According to PBEsol, Si: silicon with 1 B and 1 Si added, structure 48b1cc has an energy relative to the initial configuration of -0.61 eV.